formula	symmetry	system	functional	remark	result
trigonal AlSnTe3	No. 162	-	r²SCAN+rVV10	-	lowest optical phonon at the zone centre (negative if imaginary) 32.03 cm⁻¹
cubic TiOs2Sn	No. 225	at the lattice parameters of TiOs2Ge	PET-MAD-S 1.6 (machine-learned potential)	-	lowest optical phonon at the zone centre (negative if imaginary) 215.4 cm⁻¹
tetragonal MgY2SiN4	No. 121	-	MACE-MPA-0 (machine-learned potential)	-	lowest optical phonon at the zone centre (negative if imaginary) 138.6 cm⁻¹
tetragonal calcium ferrate(VI)	No. 82	at the lattice parameters of CaRuO4	PBEsol	-	lowest optical phonon at the zone centre (negative if imaginary) 118.4 cm⁻¹
orthorhombic TaNb2RuN4	No. 25	-	PBEsol	-	lowest optical phonon at the zone centre (negative if imaginary) -226.7 cm⁻¹
hexagonal Sc3Sn	No. 194	-	r2SCAN	-	lowest optical phonon at the zone centre (negative if imaginary) 106.9 cm⁻¹
Tc2As3P5	P1	-	PBEsol	-	lowest optical phonon at the zone centre (negative if imaginary) 116.0 cm⁻¹
tetragonal Ca3AsBrCl2	No. 123	at the lattice parameters of Ca3SbBrCl2	r2SCAN	-	lowest optical phonon at the zone centre (negative if imaginary) 44.67 cm⁻¹; mean electronic relative permittivity 4.048; long-wavelength refractive index (mean over directions) 2.012; birefringence (extraordinary less ordinary index) -0.043
monoclinic CuNiGe3O8	No. 8	(100) plane strained biaxially by -1.5%	r2SCAN	-	lowest optical phonon at the zone centre (negative if imaginary) 159.8 cm⁻¹
monoclinic La2PdSn3	No. 8	-	MACE-MPA-0 (machine-learned potential)	-	lowest optical phonon at the zone centre (negative if imaginary) 51.99 cm⁻¹
tetragonal Sr4Cd4SiGe3	No. 107	-	SevenNet-0 (machine-learned potential)	-	lowest optical phonon at the zone centre (negative if imaginary) 42.11 cm⁻¹
Ga4Si	I4/m	-	HSE06	-	lowest optical phonon at the zone centre (negative if imaginary) 53.13 cm⁻¹
tetragonal La2Pd2PBiO2	No. 99	5 GPa	PBEsol	-	lowest optical phonon at the zone centre (negative if imaginary) 54.31 cm⁻¹
orthorhombic FeNi4	No. 71	-	MACE-MPA-0 (machine-learned potential)	-	lowest optical phonon at the zone centre (negative if imaginary) 120.2 cm⁻¹
rhombohedral HgMg3S4	No. 160	-	PET-MAD-S 1.6+D3(BJ) (machine-learned potential)	-	lowest optical phonon at the zone centre (negative if imaginary) 31.51 cm⁻¹
orthorhombic Nb3B4	No. 71	-	PBEsol	-	lowest optical phonon at the zone centre (negative if imaginary) 199.7 cm⁻¹
trigonal In2NP	No. 156	(0001) plane strained biaxially by -0.75%	SevenNet-0+D3(BJ) (machine-learned potential)	-	lowest optical phonon at the zone centre (negative if imaginary) 17.71 cm⁻¹
tetragonal BiGaO2S	No. 99	-	r2SCAN	-	lowest optical phonon at the zone centre (negative if imaginary) 106.4 cm⁻¹; mean electronic relative permittivity 6.427; long-wavelength refractive index (mean over directions) 2.535; birefringence (extraordinary less ordinary index) -0.255
Zr2Ta2C3	C2/m	-	MACE-MPA-0 (machine-learned potential)	-	lowest optical phonon at the zone centre (negative if imaginary) 117.8 cm⁻¹
LaInSeS	Pm	-	HSE06	-	lowest optical phonon at the zone centre (negative if imaginary) 57.49 cm⁻¹
BeCuAgGeS4	I-4	-	r2SCAN	-	lowest optical phonon at the zone centre (negative if imaginary) 67.95 cm⁻¹
tetragonal MgCdZn2S4	No. 119	-	MACE-MPA-0 (machine-learned potential)	-	lowest optical phonon at the zone centre (negative if imaginary) -82.86 cm⁻¹
Hf2Pt3	I4/mmm	-	r2SCAN	-	lowest optical phonon at the zone centre (negative if imaginary) 72.97 cm⁻¹
orthorhombic ScInN2	No. 59	-	r2SCAN	-	lowest optical phonon at the zone centre (negative if imaginary) 117.1 cm⁻¹; mean lattice thermal conductivity at 300 K 13.00 W/(m K); mean lattice thermal conductivity at 300 K with a single isotope of each element 13.01 W/(m K)
tetragonal Ca2AuAl7	No. 99	-	PET-OMAD-S (machine-learned potential)	-	lowest optical phonon at the zone centre (negative if imaginary) 70.90 cm⁻¹
4H-germanium	No. 194	(11-20) plane strained biaxially by +3.6%	Tersoff (force field)	-	lowest optical phonon at the zone centre (negative if imaginary) 73.63 cm⁻¹
tetragonal La2Zn2AsSbO2	No. 99	(001) plane strained biaxially by +1.6%	GAM	-	lowest optical phonon at the zone centre (negative if imaginary) 36.83 cm⁻¹
cubic HfZrPd4	No. 216	-	MACE-MPA-0 (machine-learned potential)	-	lowest optical phonon at the zone centre (negative if imaginary) -67.84 cm⁻¹
Zn3NF3	Pm-3m	-	PET-MAD-S 1.6 (machine-learned potential)	-	lowest optical phonon at the zone centre (negative if imaginary) 104.6 cm⁻¹; mean lattice thermal conductivity at 300 K 4.981 W/(m K); mean lattice thermal conductivity at 300 K with a single isotope of each element 5.012 W/(m K)
orthorhombic Ca2Rh2Zn	No. 71	-	HSE06	-	lowest optical phonon at the zone centre (negative if imaginary) 103.8 cm⁻¹
tetragonal Zr4WCr	No. 123	at the lattice parameters of Ta4WCr	HSE06	doubtful	lowest optical phonon at the zone centre (negative if imaginary) 70.51 cm⁻¹
monoclinic magnesium tetraphosphide	No. 14	7.5 GPa	r2SCAN	-	lowest optical phonon at the zone centre (negative if imaginary) 136.5 cm⁻¹